DFT results

| Formula | Symmetry | Case | Functional | Defect's donor level, below the conduction-band bottom [eV] | Defect's acceptor level, above the valence-band top [eV] | Defect's deepest level, from the nearer band edge [eV] |
|---|---|---|---|---|---|---|
| KPtBr3 | P2_1/c, No. 14 | Se substituting for Br (Se(Br)) | r²SCAN+rVV10, against HSE06's band edges | 1.96 | 2.10 | 0.81 |